r2SCAN+SOC predicts that a neutral P vacancy in Ba4GeP [P4/mmm] (24-atom cell, from the pure elements) (remark: doubtful: it includes the strain energy of another functional's geometry) has an energy of formation of 3.59 eV. r2SCAN+rVV10 gives C5H11F3N2 [P-1] an elastic modulus c45 of -1.0 GPa, an elastic modulus c46 of -1.1 GPa and an elastic modulus c56 of -0.6 GPa.